Calculated properties

With PBE+D4, we obtain for GaAl3Sb2As2 (Amm2) a volume of the conventional unit cell of 414.6 Å³ and a number of atoms in the cell of 16.
With DFT-LDA, we obtain for zinc blende gallium(III) nitride (F-43m) a unit cell volume of 88.31 Å³ and a number of atoms in the cell of 8.
With HSE06 hybrid DFT, we obtain for CaBiO2Cl (P2_1/m) a volume of the conventional unit cell (Z = 2) of 199.8 Å³.
Calculations on C6H6Br2N2O (P-1) with rVV10 yield a volume of the unit cell of 402.5 Å³ and a number of atoms in the cell of 34.